## Rh2IrTe6 [C2/m]
r2SCAN results
CIELAB lightness L*: 77
a* (CIELAB colour): 0.00
CIE b*: -1
C* (CIELAB color): 1

## TiW2Cr [No. 216]
r2SCAN results
CIELAB lightness L*: 80
a* (CIELAB colour): -1
CIE b*: 2
C* (CIELAB color): 2

## MgPt6Al [No. 123]
r2SCAN results
CIELAB lightness L*: 83
a* (CIELAB colour): -4
CIE b*: -4
C* (CIELAB color): 5

## ScPt2In2 [Pmmn]
r2SCAN results
CIELAB lightness L*: 77
a* (CIELAB colour): -4
CIE b*: 7
C* (CIELAB color): 8